Crystal; Symmetry; Method; Calculated direct band gap [eV]; Crystallographic density Dx [g/cm3]; Signed distance to the hull of all other phases (positive above) [meV/atom]; measured
PbO2; Pnma; HSE06; 0.83; 10.08; 99; PbO2 (P42/mnm): density 9.37 g/cm³ (298 K)